First-principles data

Crystal  Functional  Remark  Result
non-crystalline Se-Ga-Ge-Te (30 at.% Ga, 25 at.% Ge and 12 at.% Te, balance Se)  r2SCAN+rVV10  a learned potential made the glass; this method failed its lab check; its conductivities tend to be low  AF thermal conductivity at 600 K 0.229 W/mK
non-crystalline Te-Ge (23 at.% Ge, balance Te)  r2SCAN+rVV10  a learned potential made the glass; this method failed its lab check; its conductivities tend to be low  AF thermal conductivity at 100 K 0.118 W/mK; AF thermal conductivity at 150 K 0.122 W/mK; AF thermal conductivity at 200 K 0.123 W/mK; AF thermal conductivity at 250 K 0.124 W/mK; AF thermal conductivity at 400 K 0.125 W/mK; AF thermal conductivity at 500 K 0.125 W/mK
amorphous Ta52Hf48 oxide  r2SCAN+rVV10  a learned potential made the glass; this method failed its lab check; its conductivities tend to be low  AF thermal conductivity at 600 K 0.894 W/mK
amorphous Si55Ge45 oxide  r2SCAN+rVV10  a learned potential made the glass; the cells have voids; this method failed its lab check; its conductivities tend to be low  AF thermal conductivity at 600 K 0.792 W/mK
amorphous As29Ge10In9Se52  r2SCAN+rVV10  a learned potential made the glass; this method failed its lab check; its conductivities tend to be low  AF thermal conductivity at 100 K 0.139 W/mK; AF thermal conductivity at 150 K 0.148 W/mK; AF thermal conductivity at 200 K 0.152 W/mK; AF thermal conductivity at 250 K 0.153 W/mK; AF thermal conductivity at 400 K 0.156 W/mK; AF thermal conductivity at 500 K 0.156 W/mK
non-crystalline Si$_{0.114}$B$_{0.886}$:H (12 at.% H, mass density 2.146 g cm⁻³)  r2SCAN+rVV10  a learned potential made the glass; this method failed its lab check; its conductivities tend to be low  AF thermal conductivity at 600 K 1.21 W/mK
non-crystalline Te-Cu-As-Se (30 at.% Cu, 10 at.% As and 6 at.% Se, balance Te)  r2SCAN+rVV10  a learned potential made the glass; this method failed its lab check; its conductivities tend to be low  AF thermal conductivity at 600 K 0.198 W/mK
amorphous Sb26Ge5Te69  r2SCAN+rVV10  a learned potential made the glass; this method failed its lab check; its conductivities tend to be low  AF thermal conductivity at 100 K 0.152 W/mK; AF thermal conductivity at 150 K 0.158 W/mK; AF thermal conductivity at 200 K 0.161 W/mK; AF thermal conductivity at 250 K 0.162 W/mK; AF thermal conductivity at 400 K 0.163 W/mK; AF thermal conductivity at 500 K 0.163 W/mK